Calculated properties

Formula	Symmetry	Case	Functional	Result
AgCu2TaSe4	P-42m	point defect N_Se	HSE	transition level above valence band (0/-1) 0.55 eV; transition level below conduction band (0/-1) 1.77 eV
C23H28NO3P	P1	-	r2SCAN+rVV10	field gradient Vzz (P) -6.58 ×10²¹ V/m²; field gradient's asymmetry (P) 0.23; field gradient Vzz (N) -10.5 ×10²¹ V/m²; field gradient's asymmetry (N) 0.24; quadrupole coupling size (N) 5.18 MHz; highest NQR line (N) 4.20 MHz